Calculated properties

Within PBEsol, YTl2GaSe4 [P2/m] is found to have a cell volume of 208.2 Å³ and a number of formula units Z of 1. YTaO4 [#4] was studied in PBE, where its cell volume (12 atoms) equals 145.9 Å³. NbS2 [#166] was studied in rVV10, where its cell volume (hexagonal axes, 9 atoms) equals 183.5 Å³. Within PBEsol, CuZn5 [#65] is found to have a cell volume of 160.1 Å³ and a number of formula units Z of 2.